Calculated properties

Q: What does GGA-PBE give for cubic ScRhPd6 in Fm-3m?
A: The volume of the unit cell (Z = 4) is 495.0 Å³ and the volume per atom is 15.47 Å³.

Q: What does SevenNet-0 (machine-learned potential) give for orthorhombic Ca3Mg2In2 in Immm?
A: The volume of the unit cell is 408.4 Å³, the number of atoms in the cell is 14 and the volume per atom is 29.17 Å³.

Task: estimate the r²SCAN result for Fe4Rh in I4/m.
Answer: volume of the unit cell 123.8 Å³ and number of formula units Z 2

Task: estimate the SevenNet-l3i5 (machine-learned potential) result for orthorhombic MoSnO4 in Cmmm.
Answer: conventional cell volume 148.0 Å³ and number of atoms in the cell 12